compound & system & theory & metastable (-1/-2) charge transition level above the VBM [eV] & metastable (-1/-2) charge transition level below the CBM [eV] \\
\hline
baddeleyite-type HfO$_2$ & strontium atom occupying a hafnium lattice site & HSE06 & 1.08 & 4.60 \\